r²SCAN+rVV10 and r²SCAN predicts that AgCd2AlTe4 in I-42m (remark: signs depend on the cell's orientation) has a piezoelectric stress coefficient (e14) of -0.15 C/m² and a piezoelectric stress coefficient (e36) of -0.06 C/m².

r²SCAN+rVV10 and r²SCAN predicts that 3R-molybdenum ditelluride (remark: signs depend on the cell's orientation) has a piezoelectric stress coefficient (e15) of 0.05 C/m², a piezoelectric stress coefficient (e22) of -0.62 C/m², a piezoelectric stress coefficient (e31) of 0.00 C/m² and a piezoelectric stress coefficient (e33) of 0.11 C/m².

DFT-r2SCAN gives orthorhombic silica (SiO₂) in #20 (remark: signs depend on the cell's orientation) a piezoelectric stress coefficient (e14) of 0.01 C/m², a piezoelectric stress coefficient (e25) of 0.13 C/m² and a piezoelectric stress coefficient (e36) of -0.03 C/m².

DFT-r2SCAN predicts that monoclinic Fe₂SeS₃ in #6 (remark: signs depend on the cell's orientation) has a piezoelectric stress coefficient (e31) of 0.02 C/m², a piezoelectric stress coefficient (e32) of -0.01 C/m², a piezoelectric stress coefficient (e33) of -0.18 C/m² and a piezoelectric stress coefficient (e35) of 0.06 C/m².

DFT-r2SCAN predicts that 10H-silicon carbide in #156 (remark: signs depend on the cell's orientation) has a piezoelectric stress coefficient (e15) of 0.02 C/m², a piezoelectric stress coefficient (e22) of 0.00 C/m², a piezoelectric stress coefficient (e31) of -0.02 C/m² and a piezoelectric stress coefficient (e33) of 0.07 C/m².

DFT-r2SCAN gives CuAu-ordered GaAlN2 in P-4m2 (remark: signs depend on the cell's orientation) a piezoelectric stress coefficient (e15) of -0.42 C/m² and a piezoelectric stress coefficient (e31) of -0.46 C/m².

DFT-r2SCAN gives hexagonal Y₂CuAuO₄ in #187 (remark: signs depend on the cell's orientation) a piezoelectric stress coefficient (e22) of -0.06 C/m².

r²SCAN+U and HSE06 predicts that triclinic SrLaMnSnO₆ in #1 (remark: signs depend on the cell's orientation) has a piezoelectric stress coefficient (e31) of 0.09 C/m², a piezoelectric stress coefficient (e32) of -0.05 C/m², a piezoelectric stress coefficient (e33) of -0.01 C/m², a piezoelectric stress coefficient (e34) of -0.01 C/m², a piezoelectric stress coefficient (e35) of 0.11 C/m² and a piezoelectric stress coefficient (e36) of 0.01 C/m².

DFT-r2SCAN predicts that orthorhombic Sb₅O₆(PO₄) in #19 (remark: signs depend on the cell's orientation) has a piezoelectric stress coefficient (e14) of -0.28 C/m², a piezoelectric stress coefficient (e25) of 0.08 C/m² and a piezoelectric stress coefficient (e36) of -0.20 C/m².

r²SCAN+rVV10 and r²SCAN gives triclinic BaAg₂GeSe₃S in #1 (remark: signs depend on the cell's orientation) a piezoelectric stress coefficient (e11) of -0.15 C/m², a piezoelectric stress coefficient (e12) of 0.00 C/m², a piezoelectric stress coefficient (e13) of -0.04 C/m², a piezoelectric stress coefficient (e14) of -0.04 C/m², a piezoelectric stress coefficient (e15) of -0.02 C/m² and a piezoelectric stress coefficient (e16) of 0.07 C/m².

DFT-r2SCAN gives rhombohedral ZrNb(PO₄)₃ in #161 (remark: signs depend on the cell's orientation) a piezoelectric stress coefficient (e15) of 0.01 C/m², a piezoelectric stress coefficient (e22) of 0.06 C/m², a piezoelectric stress coefficient (e31) of 0.11 C/m² and a piezoelectric stress coefficient (e33) of 0.00 C/m².

r²SCAN+U and HSE06 predicts that tetragonal CoZrSbO₆ in #102 (remark: signs depend on the cell's orientation) has a piezoelectric stress coefficient (e15) of -0.42 C/m², a piezoelectric stress coefficient (e31) of -0.46 C/m² and a piezoelectric stress coefficient (e33) of 0.07 C/m².